When tetragonal yttrium boride YB₄ (P4/mbm) is calculated with vdW-DF2, the cell volume (20 atoms) is 208.4 Å³.
When tetragonal barium magnesium oxide BaMgO₂ (P4/nmm) is calculated with HSE06, the cell volume is 120.2 Å³ and the number of formula units Z is 2.
When monoclinic magnesium mercury zinc sulfide Mg₂Hg₂Zn₃S₇ (Cm) is calculated with r²SCAN, the volume of the conventional unit cell (28 atoms) is 618.8 Å³ and the volume per atom is 22.10 Å³.
When orthorhombic ordered Al₀.₅In₀.₅N (Pmn2₁) is calculated with MS-B86bl, the unit cell volume is 103.8 Å³, the number of atoms in the cell is 8 and the volume per atom is 12.97 Å³.
We ran PET-MAD-S 1.6+D3(BJ) (machine-learned potential) on cubic Cs₃PS₄ (I4̄3m) and found that its unit cell volume (16 atoms) is 561.3 Å³.
When cubic lanthanum iron oxide LaFeO₃ (Pm3̄m) is calculated with MACE-MPA-0 (machine-learned potential), the unit cell volume is 61.73 Å³, the number of formula units Z is 1 and the volume per atom is 12.35 Å³.
We ran BLYP on monoclinic Ba₂RbP₅O₁₅ (Pc) and found that its unit cell volume is 755.8 Å³ and its number of formula units Z is 2.
We ran r²SCAN on orthorhombic Mg-Zr-Fe-Co compound MgZrFe₂Co₂ (Imm2) and found that its unit cell volume is 167.9 Å³ and its number of formula units Z is 2.
We ran rev-vdW-DF2 on triclinic PdPtSe₂S₂ (P1̄) and found that its volume of the conventional unit cell (Z = 2) is 253.0 Å³.
We ran r²SCAN on monoclinic rhodium vanadium oxide RhVO₄ (P2₁/c) and found that its volume of the conventional unit cell is 121.1 Å³ and its number of formula units Z is 2.
When monoclinic aluminum indium niobium oxide AlInNb₂O₈ (P2) is calculated with PBEsol, the conventional cell volume is 132.4 Å³, the number of formula units Z is 1 and the volume per atom is 11.04 Å³.
When TaPSe (Immm) is calculated with BEEF-vdW, the unit cell volume is 213.7 Å³ and the number of atoms in the cell is 12.
When ZrTi2Si (Cmcm) is calculated with r²SCAN, the unit cell volume (16 atoms) is 284.0 Å³ and the volume per atom is 17.75 Å³.
We ran r²SCAN on rhombohedral Cd₃Ag₆Sb₄Se₉S₃ (R3) and found that its cell volume (hexagonal axes) is 2062 Å³ and its number of atoms in the cell is 75.
We ran PBE on orthorhombic BiPbO₂Br (Cmcm) and found that its cell volume is 434.4 Å³, its number of atoms in the cell is 20 and its volume per atom is 21.72 Å³.
We ran r²SCAN on tetragonal lithium calcium yttrium oxide LiCa₂YO₄ (I4₁/amd) and found that its unit cell volume is 1684 Å³ and its number of atoms in the cell is 128.
We ran MACE-MPA-0 (machine-learned potential) on zinc-blende CoN and found that its volume of the unit cell (8 atoms) is 76.36 Å³.
We ran AM05 on tetragonal CaSrB₄C₄ (I422) and found that its volume of the conventional unit cell (20 atoms) is 225.5 Å³.
When Rb4Mg4BiAs3 (I4mm) is calculated with PET-OMat-S (machine-learned potential), the unit-cell volume (Z = 2) is 760.6 Å³.
We ran r2SCAN+D3(BJ) on monoclinic BiSb₃As₄Se₄ (Cm) and found that its unit cell volume (24 atoms) is 643.8 Å³.
We ran EAM (force field) on orthorhombic Ti-Mo-Al-Co compound Ti₃MoAlCo (Amm2) and found that its cell volume V is 389.7 Å³, its number of atoms in the cell is 24 and its volume per atom is 16.24 Å³.
We ran PBEsol on orthorhombic niobium boride NbB₂ (Cmmm) and found that its unit cell volume is 54.38 Å³, its number of formula units Z is 2 and its volume per atom is 9.064 Å³.
When orthorhombic BaRbPO₄ (Pnma) is calculated with r²SCAN, the cell volume (28 atoms) is 452.8 Å³.
We ran PET-MAD-S 1.6 (machine-learned potential) on orthorhombic Mg₂NaCsSbAs (Imm2) and found that its cell volume V is 756.7 Å³ and its number of formula units Z is 4.